Calculations on Pu2Rh2In [P4/mbm] with DFT-PBEsol yield a volume of 20.2 Å³/atom. With DFT-r2SCAN, we obtain for triclinic CuIn2GeO6 [P1] a shear modulus of 67.7 GPa, a Young's modulus of 179 GPa, a Poisson ratio of 0.32, a density of 6.90 g/cm³, a hydrostatic bulk modulus of 160 GPa and a universal anisotropy index of 0.48. With DFT-r2SCAN, we obtain for the (100) surface plane of cubic SnBi intermetallic [Fm-3m] a work function of 4.16 eV. With DFT-r2SCAN, we obtain for tetragonal RhCu6Au intermetallic [P4/mmm] a states at Fermi level with spin-orbit coupling of 0.44 per eV per atom.